Rb3AgMnO4 (space group C2/c)
functional: PBE+U
volume of the unit cell (Z = 4): 775.4 Å³
volume per atom: 21.54 Å³

LuAg2Al (space group Fm-3m)
functional: r2SCAN
volume of the unit cell (16 atoms): 300.4 Å³

Sc2InN3 (space group C2/c)
functional: PBEsol
volume of the unit cell (Z = 4): 279.1 Å³

Hg2STe (space group I-42d)
functional: PBEsol
volume of the unit cell: 473.4 Å³
number of formula units Z: 4

La2Ru (space group P4_2/mnm)
functional: r2SCAN
volume of the unit cell (Z = 2): 192.5 Å³

InTaO3 (space group C2/m)
functional: r2SCAN
volume of the unit cell (40 atoms): 680.0 Å³

InSn (space group Pm-3m)
functional: r2SCAN
volume of the unit cell (Z = 1): 53.45 Å³

FeCo8Ir3B4 (space group Pm)
functional: r2SCAN
volume of the unit cell (Z = 1): 161.3 Å³
volume per atom: 10.08 Å³

C5H4P2O3Se2 (space group P-1)
functional: HSE06+D3
volume of the unit cell: 496.9 Å³
number of formula units Z: 2
volume per atom: 15.53 Å³

GaSb3O6 (space group P-1)
functional: r2SCAN+rVV10
volume of the unit cell (Z = 2): 320.2 Å³

Zn2SSe (space group Cm)
functional: Stillinger-Weber (force field)
volume of the unit cell: 343.1 Å³
number of formula units Z: 4
volume per atom: 21.45 Å³

Li2BaSiSe4 (space group I-42m)
functional: r2SCAN
volume of the unit cell (16 atoms): 403.4 Å³